Simulation summary

Task: estimate the r2SCAN meta-GGA result for YBCO (Ba2YCu3O7).
Answer: unscreened intraband plasma energy 2.28 eV, lowest of the three principal unscreened plasma energies 0.47 eV, first (lowest) plasmon energy 18.95 eV, αs (opaque sample) 71 %, luminous transmittance of a 10 nm thick film 69 % and width of the hyperbolic region 0.47 eV
Experimentally, Ba2YCu3O7 (Pmmm) has a plasma energy of 3.1 eV (300 K, optical reflectance and EELS).

Q: What does r²SCAN+rVV10 give for Y3HfBi5 (P63/mcm, no. 193)?
A: The unscreened intraband plasma energy is 3.14 eV, the lowest of the three principal unscreened plasma energies is 1.79 eV, the first (lowest) plasmon energy is 15.09 eV, the αs (opaque sample) is 44 %, the luminous transmittance of a 10 nm thick film is 17 % and the width of the hyperbolic region is 0.00 eV.

Task: estimate the r2SCAN meta-GGA result for Y3Ge3Si2 (P-62m, no. 189).
Answer: unscreened intraband plasma energy 3.56 eV, first (lowest) plasmon energy 15.72 eV, αs (opaque sample) 43 %, luminous transmittance of a 10 nm thick film 18 %, width of the hyperbolic region 0.00 eV and mean imaginary dielectric constant ε₂ due to interband transitions at wavelengths of 800 to 2500 nm 29

Task: estimate the r2SCAN meta-GGA result for LaNiZn (C2/m).
Answer: unscreened intraband plasma energy 3.92 eV, lowest of the three principal unscreened plasma energies 2.88 eV, first (lowest) plasmon energy 12.23 eV, plasmonic FOM (−Re ε/Im ε) at 633 nm 0.14, αs (opaque sample) 40 % and luminous transmittance of a 10 nm thick film 24 %

Q: What does r2SCAN meta-GGA give for Ni7Ge (P-6m2, no. 187)?
A: The unscreened intraband plasma energy is 4.08 eV, the lowest of the three principal unscreened plasma energies is 3.72 eV, the first (lowest) plasmon energy is 14.94 eV, the plasmonic FOM (−Re ε/Im ε) at 633 nm is 0.43, the αs (opaque sample) is 32 % and the luminous transmittance of a 10 nm thick film is 21 %.

Task: estimate the r2SCAN meta-GGA result for NbRu6In5 (Cmmm, no. 65).
Answer: unscreened intraband plasma energy 4.16 eV, lowest of the three principal unscreened plasma energies 3.74 eV, first (lowest) plasmon energy 16.78 eV, αs (opaque sample) 47 %, luminous transmittance of a 10 nm thick film 21 % and width of the hyperbolic region 0.00 eV

Task: estimate the r2SCAN meta-GGA result for Ba2AuIn (P21/m).
Answer: unscreened intraband plasma energy 1.52 eV, lowest of the three principal unscreened plasma energies 0.86 eV, first (lowest) plasmon energy 8.51 eV, plasmonic FOM (−Re ε/Im ε) at 633 nm 0.24, αs (opaque sample) 48 % and luminous transmittance of a 10 nm thick film 41 %

Q: What does r2SCAN meta-GGA give for V4Cr3Ir (P4/mmm)?
A: The unscreened intraband plasma energy is 3.92 eV, the first (lowest) plasmon energy is 10.64 eV, the αs (opaque sample) is 41 %, the luminous transmittance of a 10 nm thick film is 11 %, the width of the hyperbolic region is 0.00 eV and the mean imaginary dielectric constant ε₂ due to interband transitions at wavelengths of 800 to 2500 nm is 34.

Q: What does r2SCAN meta-GGA give for ordered LaMg0.5Zn1.5 (P-3m1, no. 164)?
A: The unscreened intraband plasma energy is 2.60 eV, the lowest of the three principal unscreened plasma energies is 2.45 eV, the first (lowest) plasmon energy is 12.13 eV, the plasmonic FOM (−Re ε/Im ε) at 633 nm is 0.45, the αs (opaque sample) is 36 % and the luminous transmittance of a 10 nm thick film is 24 %.

Task: estimate the r²SCAN+rVV10 result for La3SeS2 (Immm, no. 71).
Answer: unscreened intraband plasma energy 5.38 eV, lowest of the three principal unscreened plasma energies 4.99 eV, first (lowest) plasmon energy 11.70 eV, plasmonic FOM (−Re ε/Im ε) at 633 nm 1.3, αs (opaque sample) 39 % and luminous transmittance of a 10 nm thick film 76 %

Task: estimate the r2SCAN meta-GGA result for Ca2Mg3Pt2 (C2/m, no. 12).
Answer: unscreened intraband plasma energy 4.61 eV, lowest of the three principal unscreened plasma energies 4.14 eV, first (lowest) plasmon energy 9.11 eV, plasmonic FOM (−Re ε/Im ε) at 633 nm 1.3, αs (opaque sample) 32 % and luminous transmittance of a 10 nm thick film 44 %

Q: What does r2SCAN meta-GGA give for Pt5InP (P4/mmm, no. 123)?
A: The unscreened intraband plasma energy is 3.48 eV, the lowest of the three principal unscreened plasma energies is 3.24 eV, the first (lowest) plasmon energy is 17.41 eV, the αs (opaque sample) is 41 %, the luminous transmittance of a 10 nm thick film is 16 % and the width of the hyperbolic region is 0.00 eV.